Crystal & Space group & Theory & 300 K resistivity of 8-nm-wide square nanowires calculated with the r²SCAN functional [μΩ cm] \\
\hline
HoNi2Si2 (holmium nickel silicide) & #139 & DFT (r2SCAN) & 19.5 \\
RhBi3 & Pnma & DFT (r2SCAN) & 67.1 \\
CuBe4 intermetallic & #87 & DFT (r2SCAN) & 14.5 \\